Simulation summary

Ti2CS MAX phase was studied in DFT-r2SCAN, where its ΔE_f equals -1.43 eV atom⁻¹.

Within r2SCAN+rVV10, KMgInCl4 (space group P2_1/m, No. 11) is found to have a ΔE_f of -1.84 eV atom⁻¹.

CuSbSe (space group Pnma, No. 62) was studied in MACE-MPA-0 (machine-learned potential), where its ΔE_f equals -0.14 eV atom⁻¹.

Within DFT-r2SCAN, BaSr2CaIn4 (space group R-3m, No. 166) is found to have a ΔE_f of -0.52 eV atom⁻¹.

PtPdTe4 (space group P-3m1, No. 164) was studied in DFT-r2SCAN, where its ΔE_f equals -0.38 eV atom⁻¹.

Within DFT-r2SCAN, Ti3W6Co (space group P4/mmm) is found to have a ΔE_f of -0.09 eV atom⁻¹.

Within PET-OMAD-S+D3(BJ) (machine-learned potential), AlGaSe2Te (space group R3m, No. 160) is found to have a ΔE_f of -0.50 eV atom⁻¹.

Within DFT-r2SCAN, pyrochlore lutetium pyrogermanate is found to have a ΔE_f of -2.84 eV atom⁻¹.

Sc2TiN2 (space group R-3m, No. 166) was studied in DFT-HSE06 (remark: doubtful: it includes the strain energy of another functional's geometry), where its ΔE_f equals -1.57 eV atom⁻¹.

Nb2Mn21B6 (space group Fm-3m) was studied in DFT-r2SCAN, where its ΔE_f equals -0.15 eV atom⁻¹.

TaPd6Sb (space group P4/mmm) was studied in DFT-r2SCAN, where its ΔE_f equals -0.41 eV atom⁻¹.

Within AM05, Ba4ZnO5 (space group I4, No. 79) (remark: doubtful: it includes the strain energy of another functional's geometry) is found to have a ΔE_f of -2.28 eV atom⁻¹.

Within DFT-r2SCAN, Li2SnF6 (space group P-31m) is found to have a ΔE_f of -2.99 eV atom⁻¹.

Within r2SCAN+rVV10, RbBeCl3 (space group Cmc2_1, No. 36) is found to have a ΔE_f of -2.00 eV atom⁻¹.

Within DFT-r2SCAN, La2Rh4InGe3 (space group P-4m2) is found to have a ΔE_f of -0.88 eV atom⁻¹.

CePaSe3 (space group Pnma, No. 62) was studied in r2SCAN+rVV10, where its ΔE_f equals -1.90 eV atom⁻¹.

Ag7Te (space group Fm-3m, No. 225) was studied in DFT-r2SCAN, where its ΔE_f equals 0.08 eV atom⁻¹.

Within r2SCAN+rVV10, GaSn5Te6 (space group C2/m) is found to have a ΔE_f of -0.26 eV atom⁻¹.

Within r2SCAN-L, Au2AgCuIn2 (space group P-4m2, No. 115) is found to have a ΔE_f of -0.04 eV atom⁻¹.

Within PET-OMat-S (machine-learned potential), AuMgBi (space group P3m1) is found to have a ΔE_f of -0.17 eV atom⁻¹.

Within MACE-MPA-0 (machine-learned potential), MgIrZn2O6 (space group R3, No. 146) is found to have a ΔE_f of -1.45 eV atom⁻¹.

Within DFT-r2SCAN, Li4BeCl6 (space group Cc, No. 9) is found to have a ΔE_f of -1.95 eV atom⁻¹.

Na2NiV2O4F6·2H2O (space group P2_1/c, No. 14) was studied in r2SCAN+U, where its ΔE_f equals -2.20 eV atom⁻¹.

Within r2SCAN+U+rVV10, FrNiCl3 (space group P63/mmc) is found to have a ΔE_f of -1.58 eV atom⁻¹.

BaCaAu4Si4 (space group Cmmm) was studied in DFT-HSE06, where its ΔE_f equals -0.43 eV atom⁻¹.

TiTa2Mo (space group Immm, No. 71) was studied in DFT-r2SCAN, where its ΔE_f equals -0.07 eV atom⁻¹.

tetragonal triiron boride (space group I-4, No. 82) was studied in DFT-r2SCAN, where its ΔE_f equals -0.14 eV atom⁻¹.

Within DFT-r2SCAN, YSc4Zr (space group Amm2, No. 38) is found to have a ΔE_f of 0.04 eV atom⁻¹.

rock-salt lutetium nitride was studied in DFT-r2SCAN, where its ΔE_f equals -2.07 eV atom⁻¹. When it is measured, the formation enthalpy is -72.2 kcal/mol (NaCl type).

HgN3 (space group P21/c) was studied in r2SCAN+rVV10, where its ΔE_f equals 0.53 eV atom⁻¹. Experiment gives HgN3 (P21/c) a formation enthalpy of 592 kJ/mol for Hg2(N3)2 (298 K).

Within r2SCAN+rVV10, RbNbBr6 (space group F-43m, No. 216) is found to have a ΔE_f of -1.26 eV atom⁻¹.

SrGeO3 (strontium germanate) (space group P2_1/c, No. 14) was studied in DFT-r2SCAN, where its ΔE_f equals -2.44 eV atom⁻¹.